First-principles data

At the r²SCAN+rVV10 shifted to the HSE06 gap level, RuLiCsCl6 (P312) shows a calculated excess of the optical onset over the energy gap of 0.06 eV, an absorption threshold for vertical transitions at α = 10 μm⁻¹ of 1.86 eV, an α at 589 nm (direct transitions only) of 3.3 per μm and an ideal solar cell efficiency for a 0.5 μm thick absorber with direct absorption only of 12.0 %.
According to PBEsol, WMoV2O10 (P-4) (remark: not the ground state) has a net spin moment of 0.1 μB/atom.
At the r²SCAN level, FeNb2B2 (Cmmm) shows a cell volume per atom of 12 Å3/atom.
At the r²SCAN+U level, MoLi2OF5 (Cm) shows a magnetisation μ_0M of 0.12 T.
According to PBEsol, Fe2BaSi (P6_3/mmc) has a spin polarization around the Fermi energy of 44.50 %, an arithmetic mean of the Voigt and Reuss shear moduli of 33.82 GPa, a polycrystalline Young's modulus (Hill) of 90.06 GPa, an elastic modulus C11 of 221.5 GPa, an elastic modulus C12 of 105.5 GPa and an elastic modulus C13 of 19.79 GPa.
At the r²SCAN level, a neutral Pb vacancy (site 2 of 2) in Pb4Mg4S7Se (C2/m) (32-atom simulation cell, with respect to the elemental phases) shows an E_form of 2.3 eV.
According to r²SCAN, SnRh2P (Pmmn) has a stiffness coefficient c44 of 51.9 GPa, a stiffness coefficient c55 of 35.7 GPa and a stiffness coefficient c66 of 85.3 GPa.
At the PBEsol level, a W-on-Mo substitution (site 2 of 2) in Mo3K2As3 (P-6m2) (sublattice concentration 1/12) shows a density of states N(E) averaged over approximately E_F ± 0.4 eV of 0.529 states/eV per atom.
According to r²SCAN, AlGaAu2La (P4/nmm) has a modulus of rigidity (G) of 38.2 GPa, an E-modulus of 102 GPa, a Poisson's ratio of 0.33, a calculated density of 10 g cm⁻³, a bulk modulus of 103 GPa and an A_U of 0.56.
According to r²SCAN, Al3Sr (P6_3/mmc) has a NN Al–Al separation of 2.74 Å and a distance between the nearest strontium and aluminum atoms of 3.34 Å.
According to r²SCAN, Al2PSb (R3m) (at 1 GPa) has a calculated E_gap of 0.8 eV.
At the HSE06 level, RuBiO4 (C2/c) shows a calculated E_gap of 1.2 eV.